When MgBiS2I in No. 12 is calculated with PET-MAD-S 1.6 (machine-learned potential), the bulk modulus is 35 GPa.
We ran r2SCAN+rVV10 on Cu(001)/rutile-type RuO2(101) and found that its work of separation is 2.03 J/m², its work of adhesion (at most twice the metal's surface energy) is 2.03 J/m², its contact angle is 90 degrees and its spacing is 1.57 Å.
When ScMg2Si2 in P42/mnm is calculated with r2SCAN, the density is 2.64 g/cm³, the energy above competing phases is 130 meV/atom, the cohesive energy is 3.70 eV/atom and the states at Fermi level is 0.44 per eV per atom.
We ran r2SCAN+U on Ba3Pu4O12 in No. 12 and found that its net magnetic moment is 0.0 μB per atom.
When TiPtGa in No. 194 is calculated with r2SCAN, the formation energy is -0.9 eV per atom.
When lithium incorporated on the calcium sublattice (Li(Ca)) in takedaite (Ca3(BO3)2) is calculated with r2SCAN with HSE06 band edges (remark: further charges may be stable), the zero phonon line (electron capture at charge 0) is 5.19 eV, the relaxation energy (electron capture at charge 0) is 1.31 eV, the mean phonon energy (electron capture at charge 0) is 83 meV, the lower bound on the Huang Rhys factor (electron capture at charge 0) is 15.9, the classical barrier to nonradiative capture (electron capture at charge 0) is 2.86 eV and the emission peak if radiative (electron capture at charge 0) is 3.88 eV.
When neutral interstitial selenium (Se(i)) in MnSe in No. 119 (32-atom supercell) is calculated with PBEsol+DMFT, the largest lasting moment of a d shell in the paramagnet is 4.761 μB and the largest instantaneous moment of a d shell is 4.786 μB.
We ran r2SCAN on Na4Sn4(C2O4)3F6 in P-1 and found that its energy above hull is 114 meV/atom, its cohesive energy is 4.99 eV/atom, its density is 3.55 g/cm³ and its formation energy with spin-orbit coupling is -1.782 eV/atom.
We ran r2SCAN on TaCo5Cu2 in No. 139 and found that its net magnetic moment is 0.8 μB per atom.
We ran PBEsol on TaNbMo4 in P-3m1 and found that its density of states within about 0.2 eV of the Fermi level is 0.474 states/eV per atom, its shear modulus (Hill average) is 102.8 GPa, its Young's modulus (Hill average) is 271.4 GPa, its elastic constant C11 is 390.6 GPa, its elastic constant C12 is 174.2 GPa and its elastic constant C13 is 198.8 GPa.
We ran revPBE+D3 on B1 NaI and found that its elastic constant C33 is 45.6 GPa, its elastic constant C44 is 7.5 GPa and its elastic constant C66 is 7.5 GPa. Measurements on it find a C44 of 7.42 GPa (NaCl type, single crystal, 298 K, adiabatic).
We ran r2SCAN+U on CoHfF6 in No. 148 (remark: without LO-TO splitting) and found that its highest zone-center phonon frequency is 651 cm⁻¹.
When C12H25Cl3CuN4 in No. 146 is calculated with r2SCAN+rVV10, the effective density of valence states at 300 K is 5e+20 per cm³, the distance to the next valence band of its spin is 0.45 eV and the distance to the valence top of the other spin is 0.15 eV.
When Cr3SnN in No. 115 is calculated with r2SCAN, the states at the Fermi level per eV per atom of its element (Cr 3d) is 0.68, the states at the Fermi level per eV per atom of its element (Sn 5s) is 0.15, the states at the Fermi level per eV per atom of its element (Sn 5p) is 0.36 and the states at the Fermi level per eV per atom of its element (N 2p) is 0.071.
When nitrogen incorporated on the oxygen sublattice (N(O)) in MgSn2O5 in No. 63 (8f lattice site located at 0, 0.31, 0.06) is calculated with r2SCAN with HSE06 band edges, the zero phonon line (hole capture at charge -1) is 2.12 eV, the relaxation energy (hole capture at charge -1) is 1.04 eV, the mean phonon energy (hole capture at charge -1) is 48 meV, the lower bound on the Huang Rhys factor (hole capture at charge -1) is 21.9, the classical barrier to nonradiative capture (hole capture at charge -1) is 0.28 eV and the emission peak if radiative (hole capture at charge -1) is 1.08 eV.
When La3Bi2Se in No. 71 is calculated with r2SCAN+rVV10, the volume is 34 Å³ per atom.
When chlorine incorporated on the oxygen sublattice (Cl(O)) in GaGeO3 in No. 162 is calculated with DD-RSH-CAM (remark: further charges may be stable), the transition level above valence band (+1/-1) is 4.64 eV and the transition level below conduction band (+1/-1) is 0.82 eV.
When NaY(IO3)4 in No. 9 is calculated with r2SCAN+rVV10, the energy above hull is 0.0 meV/atom, the cohesive energy is 3.63 eV/atom, the density is 5.05 g/cm³ and the formation energy with spin-orbit coupling is -1.085 eV/atom.
When europium incorporated on the strontium sublattice (Eu(Sr)) in SrGa2O4 in No. 4 (2a site (0.2, 0, 0.04), most favorable growth conditions for the defect) is calculated with r2SCAN with HSE06 band edges, the formation energy with Fermi level at valence band top (charge +2) is -2.18 eV, the formation energy with Fermi level at valence band top (charge +1) is -2.63 eV, the formation energy with Fermi level at valence band top (charge 0) is 0.34 eV and the formation energy with Fermi level at valence band top (charge -1) is 5.48 eV.
We ran PBEsol on trilayer nickelate La4Ni3O8 (remark: doubtful) and found that its lowest optical phonon at the zone centre (negative if imaginary) is 50.68 cm⁻¹.
When aluminum incorporated on the titanium sublattice (Al(Ti)) in ordered Hf0.875Ti0.125O2 in No. 1 is calculated with r2SCAN with HSE06 band edges, the emission width at 300 K (electron capture at charge 0) is 0.71 eV.
We ran r2SCAN+U on BaCu(AsO4)F in No. 19 and found that its formation energy is -2.2 eV per atom.
We ran r2SCAN on Sc2NiAu3 in No. 99 and found that its resistivity times mean free path along worst axis is 14.3 ×10⁻¹⁶ Ω m².
When Mg7Ni2In2 in Immm is calculated with r2SCAN, the electrons per atom (filled shells, Ni 3d) is 9.1, the band centre from the Fermi level (filled shells, Ni 3d) is -1.59 eV, the electrons per atom (filled shells, In 5s) is 1.5, the band centre from the Fermi level (filled shells, In 5s) is -5.76 eV, the electrons per atom (filled shells, In 5p) is 3.3 and the band centre from the Fermi level (filled shells, In 5p) is -2.66 eV.
When La2PtAl3 in No. 166 (pressure: 1 GPa) is calculated with PET-MAD-S 1.6 (machine-learned potential), the lowest optical phonon at the zone centre (negative if imaginary) is 77.94 cm⁻¹.
When ReIr2 in No. 63 is calculated with r2SCAN, the unscreened plasma energy of free electrons is 5.97 eV, the least unscreened plasma energy over polarisations is 4.02 eV, the sunlight absorbed by an opaque piece is 35 %, the daylight through a 10 nm film is 11 %, the width of hyperbolic range is 0.00 eV and the mean interband ε2 from 800 to 2500 nm is 47.
When the (100) facet of Co7Cu in No. 44 (3.7 Å thin film) is calculated with PBEsol, the net magnetic moment is 1.6 μB per atom.
We ran MACE-MPA-0 (machine-learned potential) on Sn3CGe2 in No. 119 and found that its bulk modulus is 71 GPa.
When ZrZnPN in No. 166 is calculated with r2SCAN, the volume is 15 Å³ per atom.
When ZnPbSn2P3Sb in No. 1 (-1% (100) biaxial strain) is calculated with PBEsol, the lowest optical phonon at the zone centre (negative if imaginary) is 49.24 cm⁻¹.
When a neutral Al vacancy in Zr3CoAl3Sn2 in P31m (27-atom cell) is calculated with PBEsol+DMFT, the largest lasting moment of a d shell in the paramagnet is 0.340 μB and the largest instantaneous moment of a d shell is 1.431 μB.
When Na2Ca3US6 in No. 12 is calculated with r2SCAN, the formation energy is -2.1 eV per atom.